Within r²SCAN+rVV10, Cs2SrCaBi2 (space group P-4m2, no. 115) is found to have a total spin moment per formula unit of 0.00 μB.
Within WC, Cd2Fe3Ge (space group R-3m) (remark: another spin order may be lower) is found to have a total magnetic moment of 6.22 μB per formula unit.